{"formula": "POF", "sg": "P2₁, No. 4", "xc": "LDA", "unit cell volume (6 atoms) [Å³]": 86.76}
{"formula": "TiSn₂NbS₈", "sg": "P3m1, No. 156", "xc": "r2SCAN+D3(BJ)", "cell volume V (Z = 1) [Å³]": 253.7}
{"formula": "CrMoAu₁₀", "sg": "C2/m, No. 12", "xc": "HSE06", "conventional cell volume (Z = 2) [Å³]": 420.7}
{"formula": "AsTe₂", "sg": "C2/m, No. 12", "xc": "r2SCAN+D4", "unit cell volume [Å³]": 356.9, "number of atoms in the cell": 12}